DFT results

Compound  Space group  Method  Result
Y8Ge3AsTe3  R-3m, #166  r2SCAN+rVV10  states at the Fermi level per eV per atom of its element (Te 5p) 0.052
Ti2NbSi  P4/mmm, #123  r²SCAN  states at the Fermi level per eV per atom of its element (Ti 3d) 0.77; states at the Fermi level per eV per atom of its element (Nb 4d) 0.71; states at the Fermi level per eV per atom of its element (Si 3p) 0.12
BaMg2CoH8  P-3m1, #164  r²SCAN  states at the Fermi level per eV per atom of its element (Ba 5d) 0.38; states at the Fermi level per eV per atom of its element (Co 3d) 0.70; states at the Fermi level per eV per atom of its element (H 1s) 0.057
Y4CoPd3  P4/mmm, #123  r²SCAN  states at the Fermi level per eV per atom of its element (Y 4d) 0.62; states at the Fermi level per eV per atom of its element (Co 3d) 0.29; states at the Fermi level per eV per atom of its element (Pd 4d) 0.18
Mo3CoB3  Cmcm, #63  r²SCAN  states at the Fermi level per eV per atom of its element (Mo 4d) 0.61; states at the Fermi level per eV per atom of its element (Co 3d) 0.98; states at the Fermi level per eV per atom of its element (B 2p) 0.097
Sc3Sn5  Fddd  r²SCAN  states at the Fermi level per eV per atom of its element (Sc 3d) 0.70; states at the Fermi level per eV per atom of its element (Sn 5s) 0.053; states at the Fermi level per eV per atom of its element (Sn 5p) 0.22
ZrAl2Si  I4/mmm  r²SCAN  states at the Fermi level per eV per atom of its element (Zr 4d) 0.75; states at the Fermi level per eV per atom of its element (Al 3p) 0.11; states at the Fermi level per eV per atom of its element (Si 3p) 0.45
ScOsGe  P-62m, #189  r²SCAN  states at the Fermi level per eV per atom of its element (Sc 3d) 0.22; states at the Fermi level per eV per atom of its element (Os 5d) 0.36; states at the Fermi level per eV per atom of its element (Ge 4s) 0.011; states at the Fermi level per eV per atom of its element (Ge 4p) 0.11
Pd4SbAs  Cmc21, #36  r²SCAN  states at the Fermi level per eV per atom of its element (Pd 4d) 0.18; states at the Fermi level per eV per atom of its element (Sb 5s) 0.057; states at the Fermi level per eV per atom of its element (Sb 5p) 0.29; states at the Fermi level per eV per atom of its element (As 4s) 0.048; states at the Fermi level per eV per atom of its element (As 4p) 0.36
CaSc2Mg3  P4/mmm, #123  r²SCAN  states at the Fermi level per eV per atom of its element (Ca 3d) 0.72; states at the Fermi level per eV per atom of its element (Sc 3d) 1.06
Fe3CuAl4  P4/mmm  r²SCAN  states at the Fermi level per eV per atom of its element (Fe 3d) 0.92; states at the Fermi level per eV per atom of its element (Cu 3d) 0.069; states at the Fermi level per eV per atom of its element (Al 3p) 0.14
SrNi3  R-3m, #166  r²SCAN  states at the Fermi level per eV per atom of its element (Sr 4d) 0.14; states at the Fermi level per eV per atom of its element (Ni 3d) 1.06